DFT results

- ZrFeCoP2 [I-4m2]: r2SCAN meta-GGA L* (CIELAB colour) 73, a* value 0.00, colour coordinate b* 2, C* value in CIELAB color space 2